{"formula": "wurtzite boron monophosphide", "xc": "PW91", "unit-cell volume [Å³]": 47.08, "number of atoms in the cell": 4, "volume per atom [Å³]": 11.77}
{"formula": "Ru3Sc2W", "sg": "Cmmm, No. 65", "xc": "r2SCAN", "unit-cell volume [Å³]": 189.1, "number of formula units Z": 2, "volume per atom [Å³]": 15.76}
{"formula": "Co3Cu2Ni2", "sg": "R3m, No. 160", "xc": "r2SCAN", "unit-cell volume (hexagonal axes, 21 atoms) [Å³]": 228.8}
{"formula": "Ba2IrO4", "sg": "I4/mmm", "xc": "r2SCAN", "unit-cell volume [Å³]": 215.0, "number of formula units Z": 2, "volume per atom [Å³]": 15.36}
{"formula": "YTaN2O", "sg": "Pmc21", "xc": "LAK", "unit-cell volume [Å³]": 134.2, "number of formula units Z": 2}
{"formula": "zinc tantalate", "sg": "P-31m, No. 162", "xc": "r2SCAN", "unit-cell volume [Å³]": 414.0, "number of formula units Z": 4, "volume per atom [Å³]": 11.50}
{"formula": "AlMo2W", "sg": "P4/mmm, No. 123", "xc": "r2SCAN", "unit-cell volume [Å³]": 62.02, "number of atoms in the cell": 4}
{"formula": "CrB-type YGe", "sg": "Cmcm", "xc": "PBEsol", "unit-cell volume [Å³]": 176.2, "number of formula units Z": 4}
{"formula": "Ag2As6PbSn3", "sg": "P1, No. 1", "xc": "HSE06", "unit-cell volume (Z = 1) [Å³]": 339.0}
{"formula": "HfSi3O8", "sg": "Fmm2", "xc": "MACE-MPA-0 (machine-learned potential)", "unit-cell volume (Z = 4) [Å³]": 994.1}
{"formula": "As3BiS2Te4", "sg": "R3m, No. 160", "xc": "HSE06+D3(BJ)", "unit-cell volume (hexagonal axes, 30 atoms) [Å³]": 742.7}
{"formula": "AsBa", "sg": "P-6m2, No. 187", "xc": "PET-MAD-S 1.6 (machine-learned potential)", "unit-cell volume [Å³]": 144.1, "number of atoms in the cell": 4}